DFT results

ScNi2B2 (space group I4/mmm) | r2SCAN meta-GGA | magnitude of the Ni quadrupole coupling constant 1.86 MHz | position of the highest-frequency peak in the nickel NQR spectrum 0.932 MHz | boron electric field gradient (Vzz) -0.27 ×10²¹ V/m² | EFG asymmetry (B) 0.00 | magnitude of the B quadrupole coupling constant 0.265 MHz | position of the highest-frequency peak in the boron NQR spectrum 0.132 MHz
As1 Br1 Ca4 S2 (space group I4/mmm, tetragonal) | r²SCAN+rVV10 | magnitude of the S quadrupole coupling constant 0.741 MHz | position of the highest-frequency peak in the sulfur NQR spectrum 0.370 MHz | bromine electric field gradient (Vzz) 1.73 ×10²¹ V/m² | EFG asymmetry (Br) 0.00 | magnitude of the Br quadrupole coupling constant 12.9 MHz | position of the highest-frequency peak in the bromine NQR spectrum 6.46 MHz
Cr2V2OF6 (space group Fd-3m) | r²SCAN+U | magnitude of the V quadrupole coupling constant 3.50 MHz | position of the highest-frequency peak in the vanadium NQR spectrum 0.750 MHz | oxygen electric field gradient (Vzz) -0.05 ×10²¹ V/m² | EFG asymmetry (O) 0.00 | magnitude of the O quadrupole coupling constant 0.031 MHz | position of the highest-frequency peak in the oxygen NQR spectrum 0.009 MHz
Ba1 Cu1 S4 Sn2 (space group Cmcm, orthorhombic) | r2SCAN meta-GGA | magnitude of the Cu quadrupole coupling constant 14.1 MHz | position of the highest-frequency peak in the copper NQR spectrum 7.05 MHz | tin electric field gradient (Vzz) -2.96 ×10²¹ V/m² | EFG asymmetry (Sn) 0.46